{"formula": "Ni₄YAs₂", "sg": "R3̄m, no. 166", "xc": "r²SCAN", "Drude plasma energy ħΩ_p [eV]": 3.99, "root-mean-square Fermi velocity [×10⁵ m/s]": 4.03, "λ × ρ_0 [×10⁻¹⁶ Ω m²]": 12.9, "smallest intraband plasma frequency [eV]": 1.99, "maximum Drude plasma frequency [eV]": 4.68, "product of resistivity and electron mean free path along the most favourable axis [×10⁻¹⁶ Ω m²]": 9.27}
{"formula": "CoTi4Te8", "sg": "C2/m", "xc": "r2SCAN+rVV10", "V_zz(Co) [×10²¹ V/m²]": 1.03, "asymmetry parameter of the electric field gradient at Co": 0.35, "magnitude of e²qQ/h at the Co site [MHz]": 10.4, "highest Co NQR frequency [MHz]": 2.21}
{"formula": "TcNbP", "sg": "Pnma, no. 62", "xc": "r²SCAN", "Drude plasma energy ħΩ_p [eV]": 3.17, "root-mean-square Fermi velocity [×10⁵ m/s]": 2.91, "λ × ρ_0 [×10⁻¹⁶ Ω m²]": 15.5, "smallest intraband plasma frequency [eV]": 2.76, "maximum Drude plasma frequency [eV]": 3.55, "product of resistivity and electron mean free path along the most favourable axis [×10⁻¹⁶ Ω m²]": 13.0}
{"formula": "Ga₂Zn₃Y₂", "sg": "C2/m, no. 12", "xc": "r²SCAN", "calculated band gap [eV]": 0.00}
{"formula": "PdMgY₂O₆", "sg": "P2₁/c, no. 14", "case": "holes", "xc": "r2SCAN + spin-orbit coupling", "maximum power factor divided by relaxation time at 300 K [×10¹⁰ W/(m K² s)]": 15, "maximum power factor divided by relaxation time at 600 K [×10¹⁰ W/(m K² s)]": 22, "maximum power factor divided by relaxation time at 900 K [×10¹⁰ W/(m K² s)]": 24}
{"formula": "Sr₄S₃", "sg": "Pm3̄m, no. 221", "xc": "r²SCAN", "volume [Å³/atom]": 31.6}
{"formula": "epsilon carbide (Fe₃C)", "xc": "r²SCAN", "Im ε_inter at ħω = 0.5 eV": 58, "Im ε_inter at ħω = 0.75 eV": 42, "Im ε_inter at ħω = 1 eV": 35, "Im ε_inter at ħω = 1.25 eV": 29, "Im ε_inter at ħω = 1.5 eV": 26, "Im ε_inter at ħω = 2 eV": 22}
{"formula": "Au₆Cu₅Sc", "sg": "Cmmm, no. 65", "xc": "r²SCAN", "V_zz(Sc) [×10²¹ V/m²]": 1.12, "asymmetry parameter of the electric field gradient at Sc": 0.15, "magnitude of e²qQ/h at the Sc site [MHz]": 5.93, "highest Sc NQR frequency [MHz]": 1.27}
{"formula": "SbS", "sg": "P3̄m1, no. 164", "xc": "r2SCAN+rVV10", "Im ε_inter at ħω = 0.5 eV": 9.0, "Im ε_inter at ħω = 0.75 eV": 6.3, "Im ε_inter at ħω = 1 eV": 8.2, "Im ε_inter at ħω = 1.25 eV": 8.3, "Im ε_inter at ħω = 1.5 eV": 9.4, "Im ε_inter at ħω = 2 eV": 16}
{"formula": "InHg₂CuSe₄", "sg": "I4̄2m, no. 121", "case": "at the lattice parameters of CuHg₂GaSe₄", "xc": "LDA", "calculated band gap [eV]": 0.00}
{"formula": "cubic perovskite MgCsCl₃", "sg": "Pm3̄m, no. 221", "xc": "r²SCAN", "lowest zone-center optical phonon frequency (negative if imaginary) [cm-1]": 85.15, "lattice thermal conductivity (κ_xx + κ_yy + κ_zz)/3 at 300 K [W/mK]": 1.763, "lattice thermal conductivity (κ_xx + κ_yy + κ_zz)/3 at 300 K with one isotope per element [W/mK]": 1.789}
{"formula": "BaNiUS4", "sg": "P-1", "xc": "r²SCAN", "effective mass of electrons at an angle of 8° to the normal of the (100) plane [m0]": 1.0, "electron effective mass m_e* (2° off the b-axis) [m0]": 5.8, "effective electron mass at 7° to the c direction [m0]": 7.8}